First-principles data

Task: estimate the HSE06 result for Li4WO5 in P-1.
Answer: unit cell volume (20 atoms) 177.4 Å³ and volume per atom 8.870 Å³

Q: What does SevenNet-l3i5 (machine-learned potential) give for L21 Cu2CoSn (remark: not the ground state)?
A: The volume of the unit cell (16 atoms) is 222.6 Å³.

Task: estimate the r²SCAN result for CaIr3Si2 in P6/mmm, hexagonal.
Answer: unit-cell volume 97.68 Å³ and number of atoms in the cell 6

Task: estimate the r²SCAN result for Cd3Zn2Se3STe in Cm, monoclinic.
Answer: cell volume V 531.4 Å³ and number of atoms in the cell 20

Q: What does PBE give for Cs3GdI6 in R-3c?
A: The unit cell volume (hexagonal axes, Z = 6) is 3428 Å³.

Q: What does PBE give for Pb2WO5 in C2/m, monoclinic?
A: The volume of the conventional unit cell is 601.9 Å³, the number of atoms in the cell is 32 and the volume per atom is 18.81 Å³.

Q: What does PBE give for K2Sn2CS in P3m1, trigonal?
A: The volume of the conventional unit cell (6 atoms) is 154.1 Å³.

Task: estimate the r2SCANh result for Pb5Ge3O11 in P3, trigonal.
Answer: volume of the conventional unit cell (Z = 3) 978.1 Å³

Task: estimate the PBEsol result for W3MoCrN5 in P3m1, trigonal.
Answer: cell volume V 96.75 Å³ and number of atoms in the cell 10

Q: What does HISS give for Hg3ZnS3Te in Pm, monoclinic?
A: The cell volume V is 208.1 Å³, the number of atoms in the cell is 8 and the volume per atom is 26.01 Å³.

Task: estimate the PET-MAD-S 1.6 (machine-learned potential) result for TiO2 in Pnma, orthorhombic.
Answer: cell volume 191.4 Å³ and number of atoms in the cell 12

Task: estimate the r²SCAN result for Rb2KInF6 in Fm-3m.
Answer: unit cell volume (40 atoms) 760.1 Å³ and volume per atom 19.00 Å³

Task: estimate the r²SCAN result for Sr3Ni3Ga4 in R3m.
Answer: volume of the conventional unit cell (hexagonal axes, Z = 3) 639.0 Å³

Q: What does r2SCAN+rVV10 give for Na4Bi3MnSe8 in R-3m, rhombohedral?
A: The cell volume (hexagonal axes) is 1211 Å³ and the number of formula units Z is 3.

Task: estimate the Stillinger-Weber (force field) result for Hg2Zn5Cd3S2Te8 in P1, triclinic.
Answer: unit cell volume (20 atoms) 580.0 Å³

Task: estimate the r²SCAN result for Ta2WSiC4 in P3m1, trigonal.
Answer: volume of the conventional unit cell 103.0 Å³, number of formula units Z 1 and volume per atom 12.88 Å³

Task: estimate the revPBE result for AuIn2 in Fm-3m.
Answer: volume of the conventional unit cell (12 atoms) 308.0 Å³

Task: estimate the PET-OMAD-S+D3(BJ) (machine-learned potential) result for GaAlN2 in P3m1, trigonal.
Answer: unit-cell volume 128.9 Å³, number of atoms in the cell 12 and volume per atom 10.74 Å³

Task: estimate the PBE result for Hf2ZrTiO8 in Pmm2.
Answer: cell volume (12 atoms) 132.9 Å³

Task: estimate the PBEsol result for BaSr2Ti3O9 in Cmmm.
Answer: unit-cell volume 363.0 Å³ and number of formula units Z 2

Task: estimate the r2SCAN+rVV10 result for CsPr2Ag3Te5 in Cmcm.
Answer: volume of the unit cell 1417 Å³, number of formula units Z 4 and volume per atom 32.21 Å³

Q: What does r²SCAN give for In3Ga2AlSb6 in P3m1?
A: The cell volume (Z = 1) is 385.1 Å³.

Task: estimate the r²SCAN result for Sc4C3 in I-43d, cubic.
Answer: cell volume V 373.8 Å³ and number of formula units Z 4

Task: estimate the r²SCAN result for cubic EuTiO3.
Answer: conventional cell volume 59.30 Å³ and number of atoms in the cell 5